Calculated properties

| Formula | Symmetry | Case | Method | Remark | Calculated gap at face [eV] |
|---|---|---|---|---|---|
| Ba2CaSeO6 | Fm-3m, no. 225 | (110) surface, 2 O termination above Ba2CaSeO2 | r2SCAN meta-GGA | - | 2.16 |
| SrZnO2 | Pnma, no. 62 | (102) surface, SrO termination above Sr | r2SCAN meta-GGA | - | 2.37 |
| KPrSiS4 | P21, no. 4 | (10-1) surface, Pr termination above S | r2SCAN+rVV10 | 4f levels left out | 2.52 |
| orthorhombic YAlO3 | - | (110) surface, O termination above a half layer of O and Y | r2SCAN meta-GGA | - | 4.63 |
| pyrite-type PdF2 | - | (111) surface, 3 F termination above F | r2SCAN meta-GGA | - | 0.57 |